crystal & space group & theory & result \\
\hline
TiNb$_{2}$Si$_{3}$Ge$_{3}$ & C2 & HSE03 & unit cell volume 271.4 Å³; number of atoms in the cell 18; volume per atom 15.08 Å³ \\
Sr3Co2Ga3 & C2/m & DFT-r2SCAN & volume of the unit cell (Z = 2) 394.2 Å³; volume per atom 24.64 Å³ \\
Ga$_{4}$SnBi & F-43m & DFT-r2SCAN & unit cell volume (24 atoms) 528.0 Å³; volume per atom 22.00 Å³ \\
Ti4AlSiC2 & P-6m2 & DFT-PBEsol & cell volume V 104.8 Å³; number of formula units Z 1 \\